Calculated properties

Q: What does PET-OMat-S (machine-learned potential) give for CuCo (R-3m)?
A: The unit cell volume (hexagonal axes, Z = 3) is 67.86 Å³ and the volume per atom is 11.31 Å³.

Task: estimate the DFT (r2SCAN) result for GaZn3LuO6 (R3m).
Answer: cell volume V (hexagonal axes) 394.3 Å³ and number of formula units Z 3